With r2SCAN, we obtain for cubic CsPdF3 (space group Pm-3m) (remark: without LO-TO splitting) an ω_max(Γ) of 369 cm⁻¹.
With r2SCAN, we obtain for cubic CaMgLa2 (space group Fm-3m) a room-temperature resistivity of 60.9 μΩ cm.
Calculations on Rh5ZnB2 (space group Immm) with r2SCAN (remark: metallic, and in good metals electrons carry most of the heat) yield a Pugh's ratio B/G of 2.78, a longitudinal acoustic velocity of 5.74 km s⁻¹, a transverse sound velocity of 2.83 km s⁻¹, a mean acoustic wave velocity of 3.18 km s⁻¹, a T_Debye of 412 K and a minimum lattice contribution to the thermal conductivity of 1.2 W/m·K.
With MACE-MPA-0 (machine-learned potential), we obtain for CdSnAsSb (space group Cc) (+2% uniaxial strain along [001]) a mean atomic volume of 32.7 Å^3/atom.